Within DFT (LDA), a (11-20) slab of hexagonal Cu3Sn (P6_3/mmc, no. 194) (8.2 Å slab) is found to have a work function of 4.53 eV.
Within r2SCAN+rVV10, amorphous Ta48Hf40Si12 oxide (remark: a learned potential made the glass) is found to have a harmonic heat capacity (500 K) of 0.357 J/(g K) and a harmonic heat capacity (600 K) of 0.371 J/(g K).
Within PBEsol+D3(BJ), CaCdO2 (P4/mmm) (1 + 1 superlattice) is found to have a volume of 12.9 Å³/atom.
A random alloy of Ba0.5Sr1.5In2O5 (Ima2) was studied in DFT-HSE06, where its calculated band gap equals 2.29 eV.
Within r2SCAN+rVV10, cubic Ir(111) on top of hexagonal InN(0001)B, coincidence cell 2 (remark: this method failed a lab check: work of separation) is found to have a work of separation of 2.89 J/m².
Within DFT-HSE06, monoclinic KCd2MoF8 (P2/m, no. 10) is found to have a calculated least direct gap of 2.97 eV.
Within r2SCAN+U+rVV10, tetragonal V3As2O9 (P4bm, no. 100) is found to have a volume of 12.2 Å³/atom.
Within r2SCAN+rVV10, LiMnO4·3H2O (P63mc) is found to have an energy above hull of 46 meV/atom, a cohesive energy of 3.87 eV/atom and a density of 2.28 g/cm³. In experiments on it, the density is 2.06 g/cm³.
amorphous B58Al20Ti12Si10 oxide was studied in r2SCAN with HSE06's shift (remark: a learned potential made the glass), where its calculated Tauc gap equals 4.470 eV and its refractive index at 633 nm equals 1.597.
monoclinic SrCaTi2Ge2O10 (P2_1, no. 4) was studied in DFT-r2SCAN, where its rms displacement at 298 K (O, a) equals 0.087 Å, its rms displacement at 298 K (O, b) equals 0.081 Å and its rms displacement at 298 K (O, c) equals 0.090 Å.
Within DFT-r2SCAN, trigonal BiPtSe (P3m1, no. 156) is found to have a nearest neighbours (Pt–Se) of 2.59 Å and a nearest neighbours (Bi–Pt) of 2.74 Å.
BaPtGe (P213) was studied in DFT-r2SCAN, where its reflectance (450 nm) equals 46 %, its reflectance (550 nm) equals 45 %, its reflectance (633 nm) equals 41 % and its reflectance (650 nm) equals 41 %.